Calculated properties

r2SCAN+rVV10 run on C20H8F10O4 (space group P-1) finished: conduction-band effective mass 4° off the bc-plane normal = 1.7 m_0, conduction-band effective mass at 2° to the b direction = 7.9 m_0